Ta7NbW4 (space group Immm, #71)
functional: r2SCAN+rVV10
net magnetic moment: 0.00 μB per formula unit